First-principles data

Compound  Symmetry  Method  Result
C14H12MnNO3  P-1, #2  r2SCAN+rVV10 shifted to the HSE06 gap  refractive index at 589 nm in a direction 13° from the a axis 1.87; refractive index at 589 nm for light polarized at 39° to b 1.89; RI at 589 nm (36° from the c axis) 2.01
C18H13AuFP  P-1, #2  r2SCAN+rVV10 shifted to the HSE06 gap  refractive index at 589 nm for light polarized at 38° to b 1.91; RI at 589 nm (49° from the c axis) 1.99; refractive index at 589 nm in a direction 54° from the a axis 2.03